FeSb₂ [Pnnm] by DFT (r2SCAN) -> average vibrational frequency of the iron atoms 217 cm^-1, average vibrational frequency of the antimony atoms 126 cm^-1
YWN₃ [Cmcm] by DFT (r2SCAN) -> average vibrational frequency of the yttrium atoms 175 cm^-1, average vibrational frequency of the tungsten atoms 194 cm^-1, average vibrational frequency of the nitrogen atoms 532 cm^-1
Ni₅O₆ [C2/m] by r2SCAN+U -> average vibrational frequency of the nickel atoms 255 cm^-1, average vibrational frequency of the oxygen atoms 439 cm^-1
BaPdV₂O₈ [P3̄] by DFT (r2SCAN) -> average vibrational frequency of the barium atoms 80 cm^-1, average vibrational frequency of the palladium atoms 265 cm^-1, average vibrational frequency of the vanadium atoms 410 cm^-1, average vibrational frequency of the oxygen atoms 441 cm^-1